Calculated properties

r2SCAN meta-GGA predicts that the (001) surface of Mg2GaSbN4 (Pmn21) (remark: may be polar) has a surface energy of 1.5 J m⁻².
r2SCAN meta-GGA gives tetragonal PdRh₄Sc₅ (P4/mmm) a Sc–Rh nearest-neighbor distance of 2.77 Å and a Sc–Pd nearest-neighbor distance of 2.83 Å.
r2SCAN meta-GGA gives rhombohedral In₃Cu₈Sc (R3m) a formation energy from the elements of -0.2 eV atom⁻¹.
r2SCAN meta-GGA gives monoclinic Pt₂WMo (C2/m) a formation energy from the elements of -0.3 eV atom⁻¹.
r2SCAN with HSE06 band edges gives a barium self-interstitial in tetragonal Hf₃Ba₄O₁₀ (I4/mmm) (growth conditions giving the lowest defect formation energy) a defect formation energy of the 0 charge state for EF at the valence band edge of 6.32 eV.
r2SCAN meta-GGA gives cubic Cr₂WV (F-43m) a calculated VBM–CBM gap of 0.0 eV.
r2SCAN meta-GGA predicts that tetragonal Ga₃Cu₄PdSr₂ (P-4m2) has a hyperbolic bandwidth of 0.00 eV and a ⟨ε2^inter⟩ (800–2500 nm) of 38.
HSE06 hybrid DFT predicts that Co_Ti substitutional defect at the Si(111)/C49-TiSi₂(131) interface (1.3 × 10¹⁴ atoms per square centimeter) (remark: another sort of site lies lower; a nearly equal site gives another shift; an idealized interface; the same calculation in r2SCAN failed its lab check) has a segregation energy referenced to the C49-TiSi₂ interior (negative favours the interface) of -1.45 eV and a ΔSBH for electrons (doped − undoped) of -0.15 eV.
DFT (PBEsol) predicts that tetragonal Zn₄MgSe₅ (I-4m2) (ε_biax = -1.5% in the (001) plane) has a strain energy per atom of 2.390 meV per atom and a mean biaxial stress (tension positive) of -1.124 GPa.
GW (G₀W₀@r2SCAN) gives cubic silicon carbide (SiC) (I-43d) a calculated VBM–CBM gap of 1.5 eV. Measurements on SiC (4H, P63mc) find a band gap of 3.23 eV (300 K).
r2SCAN+rVV10 gives monoclinic Ga₂Se₃(010) on top of cubic Si(111), lattice match 4 a d_min (film–substrate) of 2.24 Å.
r2SCAN meta-GGA gives orthorhombic La₃SbO₇ (Cmcm) an effective mass of electrons along the crystallographic a axis of 0.52 m_e, an electron effective mass along the b axis of 0.73 m_e and an electron effective mass along the c axis of 0.76 m_e.
r2SCAN with HSE06 band edges gives substitutional strontium on the silver site in monoclinic silver indium tungstate (AgInW₂O₈) (P2/c) (growth conditions giving the lowest defect formation energy) (remark: further charges may be stable) a defect formation energy with EF halfway between the VBM and CBM of 0.32 eV.
ensemble Monte Carlo (on r2SCAN's valleys corrected by HSE06) gives tetragonal Al₂LiAsSe₂ (I-4m2) (bands: hse06, direction: fastest, kelvin: 300, field: 100, length: 50) an electron drift mobility in the field direction from Monte Carlo simulation of 450 cm2/V·s.
r2SCAN+rVV10 gives monoclinic SnBi₂Ag₃Te₆ (C2/m) a Te 5p contribution to N(EF) in states per eV per Te atom of 0.23.
r2SCAN meta-GGA gives Hf3Al4C6 (R-3m) an Al–C nearest-neighbor distance of 1.93 Å and a Hf–C nearest-neighbor distance of 2.33 Å.